Computed values

Formula; Symmetry; System; Method; Result; measured
orthorhombic SrLa₂Al₂ intermetallic; Cmmm, No. 65; -; PBEsol; "softest optical mode frequency at q = 0 (negative if unstable) 58.11 cm⁻¹; electron-phonon coupling strength λ 0.530; electron mean free path λ (300 K) 3.052 nm"; -
cubic scandium platinum arsenide (ScPtAs); F4̄3m, No. 216; -; MACE-MPA-0 (machine-learned potential); softest optical mode frequency at q = 0 (negative if unstable) 151.3 cm⁻¹; -
trigonal rubidium zinc aluminum bromide (RbZnAlBr₆); P312, No. 149; -; PET-OMAD-S (machine-learned potential); softest optical mode frequency at q = 0 (negative if unstable) 46.17 cm⁻¹; -
GaCl2Br; C2/m; at 6 GPa; PET-OMAD-S+D3(BJ) (machine-learned potential); softest optical mode frequency at q = 0 (negative if unstable) -42.48 cm⁻¹; -
orthorhombic tantalum titanium nitride (TaTiN₂); Pmc2₁, No. 26; -; PET-OMAD-S (machine-learned potential); softest optical mode frequency at q = 0 (negative if unstable) 66.86 cm⁻¹; -
cubic yttrium iridium boride (Y₂Ir₆B); Fm3̄m, No. 225; -; SevenNet-l3i5 (machine-learned potential); softest optical mode frequency at q = 0 (negative if unstable) 94.99 cm⁻¹; -
SrIrZn; Imma; -; PET-OMat-S (machine-learned potential); softest optical mode frequency at q = 0 (negative if unstable) -39.66 cm⁻¹; -
cubic perovskite RbMgCl₃; -; +1% biaxial strain in the (110) plane, other dimensions held; PBEsol; "softest optical mode frequency at q = 0 (negative if unstable) 61.07 cm⁻¹; mean electronic dielectric constant ε_∞ 2.891; long-wavelength refractive index n_∞ averaged over polarisation directions 1.700"; -
tetragonal In₂GaPSb₂; P4̄m2, No. 115; -; PBEsol; softest optical mode frequency at q = 0 (negative if unstable) 33.00 cm⁻¹; -
rhombohedral lead cadmium tin selenide (Pb₂CdSnSe₄); R3m, No. 160; -0.8% uniaxial strain along [0001]; PBEsol; softest optical mode frequency at q = 0 (negative if unstable) 44.63 cm⁻¹; -
AgCu8; I4/mmm; -; EAM (force field); softest optical mode frequency at q = 0 (negative if unstable) 56.79 cm⁻¹; -
orthorhombic gallium oxide (Ga₂O₃); Pbca, No. 61; -; r2SCAN; "softest optical mode frequency at q = 0 (negative if unstable) 90.43 cm⁻¹; mean electronic dielectric constant ε_∞ 4.110; long-wavelength refractive index n_∞ averaged over polarisation directions 2.027"; Ga2O3 (β, C2/m): electronic permittivity 3.6, refractive index 1.95 (at 589 nm)